Computed values

GaN(10-10) contacted by LaRh3; r2SCAN with HSE06 band edges (remark: this method failed its lab check); n-type Schottky barrier: 1.34 eV; p-type Schottky barrier: 1.81 eV
La2Pd4ZnAl3 (P-4m2, #115); r2SCAN meta-GGA; width of the hyperbolic region: 0.00 eV; avg. Im ε_inter for λ from 800 to 2500 nm: 41
Sr2Pd2TeSeO12 (C2, #5); DFT (PBEsol); incompressibility: 105 GPa
La3CoWO6S3 (P6_3/m, #176), N replacing O; r2SCAN with HSE06 band edges (remark: further charges may be stable); ZPL of the conduction-band-to-defect transition (initial charge state 0): 1.48 eV; relaxation energy for electron capture in charge state 0: 0.39 eV; mean phonon energy ħω for electron capture at q = 0: 35 meV; lower bound to the Huang-Rhys S factor for electron capture at a centre in charge state 0: 10.9; classical ΔEb for nonradiative electron capture at charge 0: 0.76 eV; vertical emission energy for radiative electron capture by the 0 state: 1.09 eV
gamma-cobalt metavanadate; r2SCAN+U; shortest V–O distance: 1.61 Å; shortest Co–O distance: 1.99 Å
Li3Cr2UTe6 (C2/m, #12); r2SCAN+rVV10; net spin moment: 0.75 μ_B/atom
TaNbMoAu (P4/nmm, #129); r2SCAN meta-GGA; theoretical density: 13.68 g/cm3; E_coh: 5.96 eV per atom; total DOS at the Fermi energy: 0.798 per eV per atom
Sr2CdBiAs (Cmc21); self-consistent phonons (a learned potential corrected by r2SCAN+rVV10, on DFT's structure as the potential relaxed it when warm); minimum T with no imaginary phonon modes (SCPH + r²SCAN-corrected MLIP): 0.0 K; degree of anharmonicity σ at 300 K from SCPH with a machine-learned potential corrected to r2SCAN, neglecting zero-point vibrations: 0.23; lowest cell-doubling ω_static (SCPH, 300 K, r2SCAN-corrected MLP): 21 cm-1; static frequency of the lowest Γ-point optical phonon at 300 K from SCPH with an r2SCAN-corrected potential: 45 cm-1; static ω of the lowest optical phonon at Γ (if polar, T = 300 K, SCPH, r²SCAN-corrected ML potential): 45 cm-1; lowest static mode wavenumber in the superlattice at 300 K from SCPH using an r2SCAN-corrected machine-learned force field: 14 cm-1
AuAg4 (Immm, #71); HSE06 hybrid DFT; volume: 17.6 Å³ per atom
C5H7N3O3 (P2_1/c, #14); r2SCAN+rVV10; effective mass of holes in the b direction: 5.4 m_0; hole eff. mass (6° from [101]): 6.9 m_0; hole eff. mass (2° from [10−1]): 18 m_0
KLiBeH4 (P2_1/m, #11); r2SCAN meta-GGA; effective mass of holes in the b direction: 1.6 m_0; hole eff. mass (17° from [10−1]): 3.4 m_0; hole eff. mass (6° from [101]): 5.2 m_0
tantalum tetratelluride (P4/ncc, #130); r2SCAN+rVV10; average atomic basin volume of tantalum from Bader analysis: 15.1 Å³; average atomic basin volume of tellurium from Bader analysis: 33.2 Å³
CaW2O2(PO4)2 (Fddd, #70); r2SCAN+U (remark: has imaginary modes; without LO-TO splitting); ω_max(Γ): 1131 cm-1
BaAg2F4 (I4_1/a, #88); r2SCAN meta-GGA; linear pressure coefficient of Eg: -56.9 meV/GPa; theoretical band-gap deformation potential dE_g/d ln V: 2.27 eV; theoretical volume deformation potential of the minimum direct band gap: 2.27 eV; bulk modulus (K): 39.9 GPa
CaMg2Cl6·12H2O (R-3, #148); r2SCAN+rVV10; C15: -2.3 GPa
Y2CuFeO6 (10-1) (P2_1/c, #14), 2 O termination above O; r2SCAN+U; perpendicular relaxation of the outermost oxygen atoms away from the slab's central plane: -0.20 Å